First-principles data

| Compound | Symmetry | Method | Cell volume V [Å³] | Number of formula units Z |
|---|---|---|---|---|
| Ca5Zn7Mo6O30 | P1 | DFT (r2SCAN) | 615.4 | 1 |